Au2GeS3 [Cmc21]; r2SCAN and r2SCAN+rVV10 (remark: signs depend on the cell's orientation); Pockels tensor component r23: 1.95 pm/V; Pockels tensor component r13: 1.82 pm/V; Pockels tensor component r42: 1.79 pm/V; Pockels tensor component r51: 1.53 pm/V; Pockels tensor component r33: 0.26 pm/V
AuZn₂Ga [P4/mmm]; DFT (r2SCAN); D(E) averaged from about 0.2 eV below to about 0.2 eV above EF: 0.272 states/eV per atom; orientationally averaged unscreened plasma frequency: 7.907 eV; Drude ħω_p (ab-plane component): 8.203 eV; Drude plasma energy ħω_p along the c axis: 7.280 eV; (ρλ)_avg over directions: 9.756 10⁻¹⁶ Ω m²; basal-plane resistivity scaling figure of merit (ρ0λ): 8.999 10⁻¹⁶ Ω m²
ScSbSe [P4/nmm]; MACE-MPA-0 (machine-learned potential); elastic tensor component C44: 22.58 GPa; Poisson's ratio νH in the Hill approximation: 0.251; longitudinal sound velocity vl (polycrystalline): 4.236 km s⁻¹; speed of sound (shear waves, polycrystal): 2.441 km s⁻¹; Debye temperature ΘD from the average sound velocity: 279.0 K
NaInS₂ [R3m]; DD-PBE0; calculated band gap: 2.95 eV [expt.: NaInS2 (R-3m): band gap 2.3 eV]
Au₆AlGe₂ [C2/m]; DFT (r2SCAN); ratio of absorption cross-section to particle volume for a small sphere suspended in water at wavelengths of 400 to 700 nm: 14 μm²/μm³; ratio of absorption cross-section to particle volume for a small sphere suspended in water at wavelengths of 700 to 1350 nm: 3.3 μm²/μm³
amorphous Ti61Hf39 oxide; r2SCAN+rVV10 (remark: a learned potential made the glass; this method failed its lab check; its conductivities tend to be low); kAF (T = 600 K): 1.17 W/(m K)
SrCa₂Te₃ [Immm], V_{Sr}, in the growth that favours it most; r2SCAN+rVV10 with HSE06 band edges; formation energy at the VBM for charge state +2: 1.46 eV; formation energy at the VBM for charge state -1: 2.58 eV; formation energy at the VBM for charge state -2: 3.04 eV
LaCu₂HgSi [I4mm]; HISS; D(E) averaged from about 0.2 eV below to about 0.2 eV above EF: 0.369 states/eV per atom
CaCoOS [P6₃mc]; DFT (r2SCAN); convex hull distance ΔE_hull: 0.0 meV per atom; cohesion energy: 5.02 eV atom⁻¹; ρ: 3.67 g/cc
Sc₃RhPt₂ [Cmmm]; DFT (r2SCAN); Sc-3d N(EF) per eV per Sc atom: 0.45; Rh-4d N(EF) per eV per Rh atom: 0.58; Pt-5d N(EF) per eV per Pt atom: 0.29
Mg₁₂TiV₅O₁₈ [C2/m]; r2SCAN+U; E_f: -2.75 eV atom⁻¹
Zn₄O(AsO₄)₂ [P2₁/c]; r2SCAN with HSE06 band edges; EC − EF at the n-type dopability limit: 0.21 eV
Y₂InSn₃ [Amm2], spin-orbit: if heavy; the bands' velocities (r2SCAN, with PBEsol's spin-orbit correction); plasma frequency (r2SCAN, with any SOC correction): 4.59 eV
sillenite Bi₁₂SiO₂₀, F_{O}, site 8c at 0.2 0.2 0.2, in the growth that favours it most; r2SCAN with HSE06 band edges (remark: further charges may be stable); formation energy ΔEf with the Fermi level at the center of the bandgap: -0.08 eV
YCu2 [Imma]; DFT (r2SCAN); a-axis resistivity at 300 K: 22 μΩ-cm; b-axis resistivity at 300 K: 37 μΩ-cm; electrical resistivity along the c axis at 300 K: 41 μΩ-cm
α-SnS [Pnma]; hybrid DFT (HSE06) (remark: doubtful: the result may owe much to the strain of another method's geometry); calculated smallest valence-to-conduction band gap at the same k-point: 1.678 eV [expt.: smallest direct gap 1.3 eV (orthorhombic)]
ZrNbSi2As2 [P4mm]; r2SCAN+SOC; D(E) averaged from about 0.2 eV below to about 0.2 eV above EF: 0.259 states/eV per atom
PtBe₂Al(211) [Fm-3m]; DFT (r2SCAN); E_surf: 1.33 J/m2
MnIrB [Amm2]; DFT (r2SCAN); bulk modulus: 212 GPa
NbGa₃ (101)/B (11-20); r2SCAN+rVV10; shortest interfacial contact distance: 2.13 Å; dipole potential step across the interface: 0.715 eV
Hf₂S (0001)/SrTe (100), lattice match 2; r2SCAN+rVV10; shortest interfacial contact distance: 2.95 Å; dipole potential step across the interface: 2.01 eV
Gd5CoSb2 [Pnma]; r2SCAN+rVV10; N(EF): 0.51 per eV per atom
Na₂BaMg(PO₄)₂ [P-3]; DFT (r2SCAN); shear modulus G: 51.7 GPa; Young's modulus: 130 GPa; Poisson's ratio σ: 0.25; ρ: 3.90 g/cc; B: 86.8 GPa; A^U: 0.08
Ag₄CuAl₃ [P2/m]; DFT (PBEsol); bulk modulus: 116 GPa
InGeO₃ [P-31m]; r2SCAN+D3(BJ) (remark: doubtful); lattice contribution to the c-axis thermal conductivity at 300 K: 17.46 W/(m K)
SrSc₂(SeO₃)₄ [P-1], Oᵢ, in the growth that favours it most; r2SCAN with HSE06 band edges (remark: further charges may be stable); formation energy at the VBM for charge state 0: 1.31 eV; formation energy at the VBM for charge state -2: 7.64 eV
Ga₅As₃Te₃ [Pmm2]; r2SCAN+rVV10; NN Ga–As separation: 2.44 Å; NN Ga–Te separation: 2.57 Å
CdCON₂H₄Cl₂ [P-1], electron carriers; HSE06 + spin-orbit coupling; Seebeck coefficient at 300 K and a carrier concentration of 1e+18 cm⁻³: -425 μV/K; Seebeck coefficient at 300 K and a carrier concentration of 1e+19 cm⁻³: -233 μV/K; Seebeck coefficient at 300 K and a carrier concentration of 1e+20 cm⁻³: -81 μV/K; Seebeck coefficient at 300 K and a carrier concentration of 1e+21 cm⁻³: -14 μV/K
CuMnP₂O₇ [C2]; r2SCAN+U; average Bader volume of Cu: 10.2 Å^3; average Bader volume of Mn: 10.4 Å^3; average Bader volume of P: 2.7 Å^3; average Bader volume of O: 13.8 Å^3
VZnSe₂ [P-4m2]; HSE06+D3(BJ); largest local spin magnetic moment μ_spin: 2.607 μB
ZrTi₃N₄ [Pm-3m]; DFT (r2SCAN); SC gap: 2.4 meV; spread in the pairing gap Δ: 31 %; λL: 36 nm; coherence length ξ: 33 nm; Sommerfeld constant γ including the electron-phonon factor (1 + λ): 15 mJ/(K² mol of formula units); total DOS at the Fermi level (both spins): 0.42 per eV per atom
Y₈SbP₃Te₄ [R-3m]; r2SCAN+rVV10; L* (CIELAB colour): 60; a* value: -1; b*: -3; chroma (C*ab): 3